Simulation summary

When MoRh6Pd in P4/mmm is calculated with r2SCAN, the worst-axis resistivity scaling figure of merit ρ0 × λ is 8.77 ×10⁻¹⁶ Ω m².
When ScS in P63/mmc is calculated with r2SCAN, the worst-axis resistivity scaling figure of merit ρ0 × λ is 46.4 ×10⁻¹⁶ Ω m².
We ran r2SCAN on Sr3Zn3Ge2 in Cmcm and found that its worst-axis resistivity scaling figure of merit ρ0 × λ is 81.4 ×10⁻¹⁶ Ω m².
We ran r2SCAN on ScHfPd4 in C2/m and found that its worst-axis resistivity scaling figure of merit ρ0 × λ is 16.0 ×10⁻¹⁶ Ω m².
When Ni2TiSn in P63/mmc is calculated with r2SCAN, the worst-axis resistivity scaling figure of merit ρ0 × λ is 21.8 ×10⁻¹⁶ Ω m².
We ran r2SCAN on Sc4PdCu2Ag in R-3m and found that its worst-axis resistivity scaling figure of merit ρ0 × λ is 11.1 ×10⁻¹⁶ Ω m².
When Sc6Pd5In in Immm is calculated with r2SCAN, the worst-axis resistivity scaling figure of merit ρ0 × λ is 14.8 ×10⁻¹⁶ Ω m².
We ran r2SCAN on PdGaSn in Pnma and found that its worst-axis resistivity scaling figure of merit ρ0 × λ is 18.1 ×10⁻¹⁶ Ω m².